Calculated properties

We ran r²SCAN+U ΔSCF, scaled to measurement on Sr2Si5N8 (Pnma) and found that its predicted lowest Ce³⁺ 4f → 5d excitation energy is 2.82 eV.